DFT results

When hexagonal Ti<sub>3</sub>Co<sub>3</sub>Ge<sub>2</sub>Si (P-6) is calculated with GGA-PBEsol, the conventional cell volume is 117.4 Å³, the number of atoms in the cell is 9 and the volume per atom is 13.04 Å³.

When BaPbTi2O6 (Imm2) is calculated with SevenNet-l3i5 (machine-learned potential), the unit cell volume is 266.5 Å³ and the number of formula units Z is 2.

When hexagonal YFe<sub>5</sub> (P6/mmm) is calculated with MACE-MPA-0 (machine-learned potential), the cell volume is 88.51 Å³ and the number of formula units Z is 1.

When zinc-blende AlP (F-43m) is calculated with GGA-PBEsol, the unit-cell volume (8 atoms) is 163.8 Å³.

We ran GAM on tetragonal RuGa<sub>2</sub> (P4/mmm) and found that its unit cell volume (Z = 1) is 52.73 Å³.

We ran PBE+U on Li4VF8 (P2) and found that its unit-cell volume (Z = 1) is 154.7 Å³.

We ran r2SCAN+D3(BJ) on monoclinic SnTiBr<sub>6</sub> (C2/m) and found that its unit cell volume (16 atoms) is 491.3 Å³.

We ran r²SCAN on tetragonal Zr<sub>3</sub>Ru (I-42m) and found that its conventional cell volume is 657.6 Å³ and its number of formula units Z is 8.

When rhombohedral K<sub>4</sub>ZnAs<sub>2</sub> (R-3m) is calculated with LDA, the cell volume V (hexagonal axes) is 704.8 Å³ and the number of formula units Z is 3.

When tetragonal Sr<sub>2</sub>Ca<sub>2</sub>Sb<sub>2</sub>Se (I4/mmm) is calculated with LDA, the unit cell volume is 454.8 Å³ and the number of atoms in the cell is 14.

When MgGe2 (I4/mmm) is calculated with PET-MAD-S 1.6 (machine-learned potential), the unit cell volume is 114.5 Å³ and the number of formula units Z is 2.

We ran r²SCAN on monoclinic Sc<sub>2</sub>Cr<sub>3</sub>S<sub>12</sub> (C2/m) and found that its volume of the conventional unit cell is 1349 Å³, its number of formula units Z is 4 and its volume per atom is 19.84 Å³.

When trigonal ScAl<sub>2</sub>F<sub>9</sub> (P-3m1) is calculated with SevenNet-l3i5 (machine-learned potential), the conventional cell volume (Z = 1) is 162.8 Å³.

We ran r²SCAN on KAl7Si2F30 (R-3) and found that its volume of the unit cell (hexagonal axes) is 1375 Å³ and its number of formula units Z is 3.

When tetragonal NaLiRaSnTe<sub>4</sub> (I-4) is calculated with GGA-PBEsol, the unit cell volume is 556.0 Å³ and the number of formula units Z is 2.

We ran PET-OMAD-S (machine-learned potential) on Cu2ZnGeTe3S (Cm) and found that its unit-cell volume (Z = 2) is 389.5 Å³.